Simulation summary

At the r2SCAN + SOC level, electrons in O2 Si1 [I-42d] shows a maximum PF/τ at 300 K of 3.1 ×10¹⁰ W/(m K² s), a maximum PF/τ at 600 K of 8.7 ×10¹⁰ W/(m K² s) and a maximum PF/τ at 900 K of 16 ×10¹⁰ W/(m K² s).